DFT results

Crystal, Symmetry, Case, Functional, Remark, Result, experimental value
Sr3MnSn2O9, P-3m1, -, r²SCAN+U, -, minimum Mn–O interatomic distance 1.91 Å; minimum Sn–O interatomic distance 2.01 Å; minimum Sr–O interatomic distance 2.77 Å, -
TiTaPt2Al4, Pmm2, "neutral V_Ti, supercell size: 32 atoms, reference: pure elements", DFT (r2SCAN), -, formation enthalpy 1.38 eV, -
Ag3Cu2(110) slab, P4mm, 6.1 Å thick film, r²SCAN+D3(BJ)+SOC, -, workfunction 4.43 eV, -
Nd2SiO4Se, Pbcm, -, DFT (r2SCAN), -, per-axis rms displacement of Nd atoms from equilibrium at 298 K 0.077 Å; per-axis rms displacement of Si atoms from equilibrium at 298 K 0.062 Å; per-axis rms displacement of O atoms from equilibrium at 298 K 0.078 Å; per-axis rms displacement of Se atoms from equilibrium at 298 K 0.095 Å, -
Pb3P2S8, P2_13, -, r²SCAN+rVV10, -, computed min. direct gap (incl. SOC) 2.08 eV, smallest direct gap = 2.6 eV (cubic)
TlCu(SeO4)(OH), P2_1/m, -, r²SCAN+U, -, E above hull 0.0 meV per atom; density 5.76 g/cm3; spin-orbit-corrected formation energy per atom -0.928 eV per atom, -
FeAl (iron monoaluminide), Imma, "(001)-oriented surface, 4.1 Å thick film", DFT (r2SCAN), -, avg. NN distance rNN 2.461 Å; slab thickness between the outermost nuclei 2.245 Å; shortest nearest-neighbor distance 2.365 Å, -
Na2CoS2, Ibam, -, DFT (r2SCAN), -, maximum phonon frequency 341 cm^-1; maximum ωLO(Γ) 339 cm^-1; first moment of the normalized phonon density of states 178 cm^-1; ΘD from the first moment of the phonon DOS 341 K; largest phonon band gap 24 cm^-1; zero-point vibrational energy (ZPVE) 33.0 meV per atom, -
BaAuZn, P63/mmc, -, DFT (r2SCAN), "metallic, and in good metals electrons carry most of the heat", ratio of bulk to shear moduli (K/G) 4.30; longitudinal wave speed cL 2.68 km s⁻¹; S-wave velocity VS 1.13 km s⁻¹; mean sound velocity vm 1.28 km s⁻¹; Debye temperature θD 125 K; minimum lattice thermal conductivity κ_min 0.30 W/m·K, -
Sr6As2PI3, C2/m, -, r²SCAN+rVV10 shifted to the HSE06 gap, -, computed absorption onset relative to the band gap 0.16 eV; direct-transition absorption onset at α = 10 × 10⁴ cm⁻¹ 2.78 eV; direct optical absorption coefficient α at λ = 589 nm 0.00 per μm; ideal solar cell efficiency for a 0.5 μm thick absorber with direct absorption only 14.7 %, -
MAX-phase niobium germanium carbide, -, -, DFT (r2SCAN), -, Nb 4d orbital occupancy per atom 4.1; DOS-weighted average of E − EF over occupied Nb 4d states -3.37 eV; Ge 4s orbital occupancy per atom 1.3; DOS-weighted average of E − EF over occupied Ge 4s states -9.02 eV; Ge 4p orbital occupancy per atom 2.8; DOS-weighted average of E − EF over occupied Ge 4p states -3.20 eV, -
Cs2CrClBr5, I4mm, -1.2% biaxial strain in the (001) plane, hybrid DFT (HSE06), -, computed energy band gap 0.00 eV, -
TaOF3 (tantalum oxide trifluoride), Cmcm, -, r²SCAN+rVV10, -, root-mean-square displacement of fluorine atoms along a at 298 K 0.121 Å; rms displacement of F along the b axis at 298 K 0.117 Å; F c-axis RMS displacement at 298 K 0.124 Å, -
SrZnO2 (strontium zincate), Pnma, "Zn_i, Δμ at the growth limit of lowest defect ΔHf", r²SCAN with HSE06 band edges, -, defect formation energy at the valence band maximum (q = +2) -2.02 eV; defect formation energy at the valence band maximum (q = 0) 3.91 eV; defect formation energy at the valence band maximum (q = -1) 7.80 eV; defect formation energy at the valence band maximum (q = -2) 11.76 eV, -
amorphous La20Al20O60 (at.%), -, "Fe_Al, site average", DFT (r2SCAN), the same calculation in HSE06 failed its lab check; a learned potential made the glass, (+/0) defect level above the top of the valence band 0.70 eV; (0/-) defect level above the top of the valence band 2.66 eV; (-/2-) defect level above the top of the valence band 3.76 eV, -
HfZr2Se6, P-3m1, temp. 300 K, r²SCAN+rVV10, -, 100 × F_cubic/F_harmonic at classical thermal displacements 18; 4ph percentage of the scattering rate of heat-carrying modes 6; coherences' conductivity κC as a percentage of total lattice thermal conductivity 2, -
Ca3Pd4Zn4, Immm, -, DFT (r2SCAN), -, formation energy -0.57 eV per atom, -
Ti2Ni3CuAl2, P3m1, -, DFT (r2SCAN), "metallic, and in good metals electrons carry most of the heat", ratio of bulk to shear moduli (K/G) 2.11; longitudinal wave speed cL 6.61 km s⁻¹; S-wave velocity VS 3.56 km s⁻¹; mean sound velocity vm 3.97 km s⁻¹; Debye temperature θD 500 K; minimum lattice thermal conductivity κ_min 1.4 W/m·K, -
ScZrIn, P6_3/mmc, -, DFT (r2SCAN), -, density of electronic states at εF 0.39 per eV per atom, -
CaAuGa, Pnma, -, DFT-PBEsol, -, formation energy -0.73 eV per atom, -
Y2AgAuO4, P-6m2, -, DFT (r2SCAN), signs depend on the cell's orientation, "piezoelectric polarisation per unit strain, e22 0.07 C m⁻²", -
Sc2S3 (discandium trisulfide), Fddd, H_i, hybrid DFT (HSE06), -, (+/0) defect level above the top of the valence band 1.97 eV; (+/0) defect level below the bottom of the conduction band 0.02 eV, -
m-hafnium(IV) oxide, -, Sr_Hf–Si_Hf, PBE0, the host may rearrange around Si_Hf–Sr_Hf(0), (0/2-) defect level above the top of the valence band 2.01 eV, -
CsTlIn2I4, P2/m, -, SCAN0, -, computed smallest valence-to-conduction band gap at the same k-point 3.577 eV, -